Simulation summary

Formula	Space group	Method	Remark	Result
half-Heusler NiSnZr	-	r2SCAN+rVV10	-	net magnetic moment 0.00 μB/formula unit
trigonal Ag₄CaO₃	P3̄m1	DFT (r2SCAN)	the magnetic order is undecided	net magnetic moment 0.06 μB per formula unit
Al2SnAs2	P3	r2SCAN+rVV10	-	magnetic moment 0.00 μB/formula unit
O3-NaO₂Sc	R3̄m	DFT (r2SCAN)	-	total spin moment 0.00 μB/formula unit
rhombohedral B₂InO₆Y	R3̄	DFT (r2SCAN)	-	magnetic moment 0.00 μB/formula unit
monoclinic As₂KO₇Y	C2	r2SCAN+rVV10	-	magnetic moment 0.00 μB per formula unit
tetragonal HfSiSm	I4/mmm	DFT (PBE)	another spin order may be lower	magnetic moment 6.27 μB/formula unit
tetragonal PTi	I4₁md	DFT (r2SCAN)	the magnetic order is undecided	total magnetic moment 0.7 μB/formula unit
orthorhombic AlCNSi	Pmm2	r2SCAN+rVV10	-	net magnetic moment per formula unit 0.00 μB
tetragonal In₂MoO₆	P4₂/mnm	r2SCANh	-	net magnetic moment 0.00 μB per formula unit
AgCrTiSe4	Ima2	DFT (r2SCAN)	-	net magnetic moment per formula unit 0.00 μB
Cu4CdZnSn2S8	P-42m	DFT (r2SCAN)	-	net magnetic moment 0.00 μB per formula unit
monoclinic B₂Ba₂MnO₆	C2/m	HISS	not the ground state	total magnetic moment 5.00 μB/formula unit
tetragonal BeCdTe₄Zn₂	P4̄m2	r2SCAN+rVV10	-	net magnetic moment 0.00 μB/formula unit
monoclinic N₆Ti₃V₂Zn	Pc	DFT (r2SCAN)	-	magnetic moment per formula unit 0.00 μB
triclinic As₆OS₂Sn₉	P1	DFT (r2SCAN)	-	total spin moment 0.00 μB/formula unit
tetragonal Ac₂O₄Zn	I4/mmm	DFT (r2SCAN)	-	total spin moment 0.00 μB/formula unit
KHg2	Imma	DFT (r2SCAN)	-	magnetic moment 0.00 μB/formula unit
Gd2CoAlO6	P21/c	DFT (PBE)	-	total magnetic moment per formula unit 0.00 μB
Y7V8O24	P1	DFT (r2SCAN)	the magnetic order is undecided	net moment 1.00 μB per formula unit
tetragonal GeMnSr	P4/nmm	AM05	other calculations of this phase find no net moment	magnetic moment 2.20 μB per formula unit
ZrTi4Ir	C2/m	DFT (r2SCAN)	-	net magnetic moment 0.00 μB/formula unit
monoclinic CuGeP₃Si	Cm	hybrid DFT (HSE06)	-	magnetic moment 0.00 μB/formula unit
BaCrFeP2O8	R3	DFT (PBEsol)	another spin order may be lower	magnetic moment 6.00 μB per formula unit